r²SCAN+SOC predicts that mobile holes (h⁺) in hexagonal YMgAl (P-62m, no. 189) (remark: The undoped crystal's own electrons and holes change the coefficient by 10 μV/K or more up to 10²¹ per cm³ at 300 K, up to 10²¹ at 600 K and up to 10²¹ at 900 K, and the second set's often at heavier doping and lower temperature too. Those values, of which some even have their sign reversed, hang on the overlap, and on giving electrons and holes the same relaxation time. r2SCAN can close a real gap. HSE06 gives these bands no gap) has a largest ratio of power factor to scattering time at 300 K of 1.8 ×10¹⁰ W/(m K² s), a largest ratio of power factor to scattering time at 600 K of 4.1 ×10¹⁰ W/(m K² s) and a largest ratio of power factor to scattering time at 900 K of 4.1 ×10¹⁰ W/(m K² s).
HSE06+SOC gives electrons in Bi2Te2O7 (C2/m) a thermopower S with 1e+18 carriers/cm³ at 600 K of -698 uV/K, a thermopower S with 1e+19 carriers/cm³ at 600 K of -500 uV/K, a thermopower S with 1e+20 carriers/cm³ at 600 K of -310 uV/K and a thermopower S with 1e+21 carriers/cm³ at 600 K of -141 uV/K.
hybrid DFT (HSE06) gives orthorhombic BaCuScSeS2 (Cmcm, no. 63) a theoretical direct gap E_g^dir of 1.80 eV and a theoretical band-gap energy (incl. SOC) of 1.60 eV.
r²SCAN with hybrid band edges predicts that an amorphous Be2Y2O5 gate dielectric on 4H-SiC (remark: a learned potential made the glass) has a hole injection barrier of 2.459 eV.
hybrid DFT (HSE06) gives monoclinic ZnN6 (C2, no. 5) a softest optical mode frequency at q = 0 (negative if unstable) of 50.49 cm^-1.
DFT (r2SCAN) predicts that monoclinic Sr2CdUO6 (P21/c, no. 14) (at 300 K) has a frequency at 50% cumulative lattice thermal conductivity of 50 cm^-1 and a frequency at 90% cumulative lattice thermal conductivity of 416 cm^-1.
PBEsol+DMFT gives oxygen-site nitrogen (N_O) (2-fold site) in triclinic H8CdCuO4Cl4 (P-1, no. 2) (1 in 8) a largest long-lived d-shell local moment in the paramagnetic state of 0.826 Bohr magnetons and a largest instantaneous d-shell magnetic moment of 0.921 Bohr magnetons.
DFT (r2SCAN) predicts that monoclinic Cu2NiGeS4 (C2, no. 5) has an E_above_hull of 10 meV/atom, a crystal binding energy relative to isolated atoms of 3.95 eV atom⁻¹ and a density ρ of 4.48 g/cc.
SCAN+rVV10 predicts that rhombohedral CsMg2Cd2P3 (R-3m, no. 166) has a m_h* (harmonic average over directions) of 0.189 mₑ.
DFT (r2SCAN) predicts that hexagonal Mg2IrIn3 (P63/mmc, no. 194) has a ρ × λ (worst axis) of 15.6 ×10⁻¹⁶ Ω m².
DFT (r2SCAN) gives HfPd2Zn (I4/mmm) a theoretical E_g of 0.0 eV.
r²SCAN+U predicts that monoclinic Ba2Ti13O22 (P21, no. 4) has a distance between the nearest titanium and oxygen atoms of 1.91 Å and a distance between the nearest barium and oxygen atoms of 2.79 Å.
DFT (r2SCAN) predicts that trigonal CsLiZnF6 (P312, no. 149) (on the lattice of CsLiHgF6) (remark: without LO-TO splitting) has a highest optical phonon frequency at Γ of 461 cm^-1.
DFT (r2SCAN) predicts that a-SiO2/largely crystalline HfO2 with an oxide layer holding 3.6×10¹⁴ Tm cations per cm² (remark: a learned potential made the glass; this method failed its lab check) has a gate threshold voltage shift of -0.012 V, a thickness added by the inserted layer of 1.276 Å and an energy difference ΔE per cation relative to the parent oxide crystal of 0.211 eV.
DFT (r2SCAN) predicts that tetragonal Y2Pd3PtGe4 (P-4m2, no. 115) has a formation energy of -0.8 eV atom⁻¹.
r²SCAN+rVV10 predicts that orthorhombic Pt3GeSe5 (Pnma, no. 62) has a formation energy of -0.5 eV atom⁻¹.